Cmcm Fe3Al2Si4(010) on R-3c Ti2O3(01-12) was studied in r2SCAN+rVV10, where its work of separation equals 1.71 J/m², its shortest distance across equals 1.83 Å and its contact potential equals 1.03 eV. Within SCAN, Pt3Ni (space group P63/mmc, hexagonal) (at 8 GPa) is found to have a net moment of 0.3 μB/atom. Zn2MnS3 (space group Cc) was studied in DFT-r2SCAN, where its isochoric specific heat at 298 K equals 0.480 J/(g K). Ba3Sc4O9 (space group R-3, rhombohedral) was studied in r2SCAN shifted to the HSE06 gap, where its refractive index at long wavelengths equals 2.00, its electronic permittivity equals 4.02, its refractive index at 589 nm equals 2.04, its birefringence at long wavelengths equals 0.056, its birefringence at 589 nm equals 0.062 and its Abbe number equals 37. Mg5NiRh4 (space group P4/mmm, tetragonal) was studied in DFT-r2SCAN, where its shear modulus equals 63.5 GPa, its Young's modulus equals 162 GPa, its Poisson ratio equals 0.28, its density equals 6.75 g/cm³, its hydrostatic bulk modulus equals 121 GPa and its universal anisotropy index equals 0.33. Au2GeSe3 (space group Cc, monoclinic) was studied in DFT-PBEsol, where its lowest optical phonon at the zone centre (negative if imaginary) equals 23.34 cm⁻¹. The Hf-Ge pair (Hf_La–Ge_La) in hexagonal La2O3 (space group P-3m1, trigonal) was studied in DFT-r2SCAN (remark: the host may rearrange around Ge_La–Hf_La(-2)), where its metastable transition level above valence band (-1/-2) equals 3.49 eV. CaZr2CoNiBi2Sb (space group P3m1) (temperature: 300) was studied in Boltzmann equation in PET-MAD, on a structure that the potential relaxed and DFT didn't, where its share of the lattice thermal conductivity that is tunnelling between modes at 300 K by the Boltzmann equation in a learned potential equals 2.00 %, its share of the heat-carrying phonons' scattering that is by four-phonon collisions at 300 K by the Boltzmann equation in a learned potential equals 5.0 %, its free path beyond which half of the heat is carried at 300 K by the Boltzmann equation in a learned potential equals 39.4 nm, its lattice thermal conductivity along a at 300 K by the Boltzmann equation in a learned potential equals 5.80 W/(m K), its lattice thermal conductivity along b at 300 K by the Boltzmann equation in a learned potential equals 5.80 W/(m K) and its lattice thermal conductivity along c at 300 K by the Boltzmann equation in a learned potential equals 2.62 W/(m K). MgMnTi2O6 (space group R3, rhombohedral) (at T = 300 K) was studied in r2SCAN+U, where its median free path (heat carriers) equals 57 nm, its median speed (heat carriers) equals 4.3 km/s and its median lifetime (heat carriers) equals 10 ps. Within DFT-r2SCAN, Li5Cd4Al2VS12 (space group P-4, tetragonal) is found to have a theoretical band gap of 0.9 eV. The (10-1) surface of Nb2Se9 (space group P-1) (ending in Se over Se and Se) was studied in r2SCAN+rVV10, where its surface energy equals 0.2 J/m2. Within r2SCAN+SOC, electrons in Cu2BeSiTe4 (space group I-42m) (remark: The undoped crystal's own electrons and holes change the coefficient by 10 μV/K or more up to 10¹⁸ per cm³ at 300 K, up to 10¹⁹ at 600 K and up to 10²⁰ at 900 K, and the second set's often at heavier doping and lower temperature too. Those values hang on the gap, and on giving electrons and holes the same relaxation time. r2SCAN usually makes a gap too narrow. HSE06 gives these bands a gap of 0.64 eV) is found to have a Seebeck coefficient at 900 K (doping 1e+18 per cm³) of -30 μV/K, a Seebeck coefficient at 900 K (doping 1e+19 per cm³) of -96 μV/K, a Seebeck coefficient at 900 K (doping 1e+20 per cm³) of -195 μV/K and a Seebeck coefficient at 900 K (doping 1e+21 per cm³) of -118 μV/K. MgNb2Co2 (space group P4/mbm) was studied in r2SCAN+SOC, where its magnetic anisotropy constant equals 0.79 MJ/m³. Within r2SCAN+rVV10, La2SnSb (space group Cmcm, orthorhombic) is found to have a field gradient Vzz (Sn) of -19.0 ×10²¹ V/m², a field gradient's asymmetry (Sn) of 0.04, a field gradient Vzz (Sb) of -3.48 ×10²¹ V/m², a field gradient's asymmetry (Sb) of 0.03, a quadrupole coupling size (Sb) of 45.6 MHz and a highest NQR line (Sb) of 13.7 MHz. Within DFT-r2SCAN, Ca3Co2Sn7 (space group Cmmm, orthorhombic) is found to have a volume of 24 Å³/atom. Within r2SCAN+rVV10, C9H8N4 (space group P21) is found to have an energy above hull of 244 meV/atom, a cohesive energy of 5.06 eV/atom and a density of 1.45 g/cm³. rutile MgF2 (space group P42/mnm, tetragonal) (at T = 300 K) was studied in DFT-r2SCAN, where its cubic forces at classical thermal displacements percent of harmonic equals 17, its four phonon percent of heat carrying phonons scattering equals 8 and its tunnelling percent of conductivity equals 2. Within DFT-r2SCAN, Pd4Pt4Bi (space group I4/mmm, tetragonal) is found to have a volume of 16 Å³/atom. Within DFT-HSE06, rutile VO2 (at 4.5 GPa) is found to have a lowest optical phonon at the zone centre (negative if imaginary) of -187.3 cm⁻¹. Y12Ge5S28 (space group P1, triclinic) was studied in DFT-r2SCAN, where its energy above hull equals 14 meV/atom, its cohesive energy equals 5.09 eV/atom and its density equals 3.99 g/cm³. Experimentally, Y6Ge2.5S14 (alloy, hexagonal, P63) has a density of 4.046 g/cm³ (calculated from X-ray cell). Within DFT-r2SCAN, a small electron polaron in cotunnite-type CaH2 (remark: no self-trapped carrier was found) is found to have a trapping energy of 0.00 eV. Within DFT-r2SCAN, Ba2Rh2In (space group C2/c) is found to have an absorption of a small sphere in water (400 to 700 nm) of 16 μm²/μm³ and an absorption of a small sphere in water (700 to 1350 nm) of 5.4 μm²/μm³. Within DFT-r2SCAN, the Mg3Mn2Al18(110) surface (space group Fd-3m, cubic) (terminated by Mg2MnAl4 over 5 Al and, on the other side, terminated by 5 Al over 2 Al) is found to have a mean surface energy of 1.11 J/m² and a mean tensile surface stress averaged over directions of 1.5 N/m. Within DFT-r2SCAN, In2SiO5 (space group Pnnm, orthorhombic) is found to have a hole mass (along b) of 4.0 m_e, a hole mass (along c) of 4.1 m_e and a hole mass (along a) of 5.3 m_e.